C2H10N2O8P2Zn2 (C2/c) by r2SCAN+rVV10 => mean Bader basin volume (N) 12.6 Å³, mean Bader basin volume (H) 3.6 Å³, mean Bader basin volume (Zn) 10.7 Å³, mean Bader basin volume (C) 8.0 Å³, mean Bader basin volume (P) 2.8 Å³, mean Bader basin volume (O) 16.1 Å³
La3Ni7B2 (R-3m, no. 166) by DFT (r2SCAN) => unscreened plasma energy of free electrons 3.14 eV, least unscreened plasma energy over polarisations 2.89 eV, lowest plasmon 11.96 eV, sunlight absorbed by an opaque piece 42 %, daylight through a 10 nm film 19 %, width of hyperbolic range 0.00 eV
Ir2ZrSn (P6_3/mmc, no. 194) by DFT (r2SCAN) => wavelength (dip in reflectance) 700 nm, reflectance (dip in reflectance) 42 %
amorphous Zr23Si21Te56 oxide by DFT (r2SCAN) (remark: a learned potential made the glass) => static dielectric constant 15.803
CaPdAuGa (R3m) by DFT (r2SCAN) => formation energy -0.7 eV per atom
Zr3Ir2CuZnGa2 (Amm2, no. 38) by DFT (r2SCAN) => states at the Fermi level 0.48 per eV per atom
Tl2CeBiSe4 (P2/m, no. 10) by r2SCAN+rVV10 => mean electron effective mass 0.23 electron masses
EuRhF6 (Fm-3m, no. 225) by DFT (r2SCAN) => magnetisation 0.47 T